Calculations on SnPb₃MgTe₅ (#166) (R3m atomic arrangement with 14% mixed pairs) with PBEsol yield a hole mass (harmonic mean over directions) of 0.145 m_e and an energy relative to the R3m order with 29% unlike pairs of 4.600 meV/atom.

Calculations on InScSb₂Se₆ (#160) with optB88-vdW (remark: doubtful: the gap is so narrow that the bands may be inverted) yield a hole mass (harmonic mean over directions) of 0.465 m_e.

With LDA, we obtain for C₂H₁₂Ga₂N₂ (#14) (remark: doubtful) a hole mass (harmonic mean over directions) of 2.780 m_e.

With optB88-vdW, we obtain for post-perovskite magnesium metagermanate (biaxial ε∥ = +1%, (001) plane) (remark: doubtful) a hole mass (harmonic mean over directions) of 1.701 m_e.

Calculations on Hg₂BeTe₃ (#36) with mBJ yield a hole mass (harmonic mean over directions) of 0.250 m_e and a median energy of the optical transitions of 3.606 eV.

Calculations on ordered GaSe₀.₅S₀.₅ (#10) (-0.5% uniaxial deformation along [010]) with AK13 yield a hole mass (harmonic mean over directions) of 0.805 m_e.

Calculations on AuAgSr₄O₄F₂ (#12) with HLE17 (remark: doubtful) yield a hole mass (harmonic mean over directions) of 6.613 m_e.

With r2SCAN+D3(BJ), we obtain for C18H12P4 (P-1) (at 1 GPa) a hole mass (harmonic mean over directions) of 0.815 m_e.